- PdHg (110) [P4/mmm]/PbTiO$_3$ (100) [P4mm] interface: r²SCAN+rVV10 (remark: this method failed a lab check: work of separation) ideal work of separation 0.919 J m-2
- Mo$_2$N (100) [I4$_1$/amd]/Cu$_3$Al (001) [Pmmn] interface: r²SCAN+rVV10 ideal work of separation 2.94 J m-2, shortest nearest-neighbour distance across the interface 2.19 angstrom, contact potential difference Φ(film) − Φ(substrate) -0.69 eV
- CuInTe$_2$ (110) [I$\bar{4}$2d]/AgAlTe$_2$ (110) [I$\bar{4}$2d] interface, coincidence cell 3: r²SCAN+rVV10 work of separation W$_{sep}$ 0.32 J m-2, smallest atom-to-atom distance between the two slabs 2.33 angstrom, interfacial dipole -0.08 eV
- Ba$_2$CaWO$_6$ (101) [I4/m]/MoSe$_2$ (0001) [P6$_3$/mmc] interface: r²SCAN+rVV10 ideal work of separation 0.419 J m-2, shortest nearest-neighbour distance across the interface 3.03 angstrom, interfacial dipole -1.06 eV